{"formula": "V8N", "sg": "P42/mnm", "xc": "r²SCAN", "intensity reflection coefficient at 450 nm [%]": 54, "intensity reflection coefficient at 550 nm [%]": 53, "intensity reflection coefficient at 633 nm [%]": 57, "intensity reflection coefficient at 650 nm [%]": 58}